Calculated properties

At the r2SCAN+rVV10 level, Ag2MgGaTe4 [I-4] shows a modulus of rigidity of 8.0 GPa, a Young's modulus of 22.6 GPa, a transverse contraction ratio of 0.42, a calculated density of 5.47 g/cm^3, a bulk modulus B of 45.5 GPa and an elastic anisotropy (universal index) of 1.2.